compound, symmetry, functional, result
Sn2CaO3, Pnma, r2SCAN meta-GGA, unit-cell volume 422.4 Å³; number of formula units Z 4
Y2BiO2, Fmmm, MACE-MPA-0 (machine-learned potential), unit cell volume (20 atoms) 410.8 Å³; volume per atom 20.54 Å³
AlGa2N3, P31m, r2SCAN meta-GGA, volume of the unit cell (12 atoms) 132.6 Å³
SnCdSb2, P3m1, r2SCAN meta-GGA, volume of the conventional unit cell (4 atoms) 141.0 Å³
In4Ag2La3, C2/m, r2SCAN meta-GGA, unit-cell volume (Z = 2) 489.4 Å³
TiV2Ag2S6, C2/m, PET-MAD-S 1.6 (machine-learned potential), volume of the conventional unit cell 433.4 Å³; number of atoms in the cell 22
PbBa4O5, I4, SevenNet-l3i5 (machine-learned potential), cell volume (20 atoms) 429.5 Å³; volume per atom 21.48 Å³
OsRuFe6C8, R3, PET-OMat-S (machine-learned potential), "cell volume V (hexagonal axes, Z = 3) 428.8 Å³; volume per atom 8.934 Å³"
AgMgTb, P-62m, r2SCAN meta-GGA, volume of the conventional unit cell 211.0 Å³; number of formula units Z 3; volume per atom 23.44 Å³
Si3GeO8, P1, HSE06 hybrid DFT, unit cell volume 188.6 Å³; number of atoms in the cell 12; volume per atom 15.72 Å³
Rb3AuPb2Sn2, Pmmn, r²SCAN+rVV10, unit cell volume 624.6 Å³; number of atoms in the cell 16; volume per atom 39.04 Å³
W4Ti, P-1, r2SCAN meta-GGA, volume of the conventional unit cell 79.28 Å³; number of atoms in the cell 5
GaAl2Sb3, P63mc, HSE06 hybrid DFT, conventional cell volume (Z = 2) 350.5 Å³
InCsTe2, C2, DFT (PBEsol), cell volume V 789.6 Å³; number of formula units Z 4
InGeS, P-3m1, r²SCAN+rVV10, unit cell volume 151.4 Å³; number of atoms in the cell 6; volume per atom 25.24 Å³
Al7InN8, Pm, DFT (PBE), unit cell volume 179.9 Å³; number of atoms in the cell 16
ZnRuCoTa, F-43m, r2SCAN meta-GGA, unit cell volume 217.1 Å³; number of atoms in the cell 16
GaLa2N3, C2/c, r2SCAN meta-GGA, cell volume V (Z = 8) 747.8 Å³
Al10RhCuNi8, I4/mmm, DFT (PBEsol), unit-cell volume (Z = 2) 480.2 Å³
Cd2Mg2S3Se, Amm2, PET-OMat-S (machine-learned potential), volume of the conventional unit cell (16 atoms) 407.7 Å³; volume per atom 25.48 Å³
Hf3InN4, Pm-3m, DFT (PBE), unit-cell volume (8 atoms) 97.73 Å³
carbon dioxide, R-3c, rVV10, unit cell volume (hexagonal axes) 1005 Å³; number of formula units Z 24
PtBaP6, C2/m, PET-OMat-S (machine-learned potential), unit cell volume 375.4 Å³; number of atoms in the cell 16; volume per atom 23.46 Å³
HfTi2Se6, R-3, r²SCAN+D4, cell volume (hexagonal axes) 634.2 Å³; number of atoms in the cell 27; volume per atom 23.49 Å³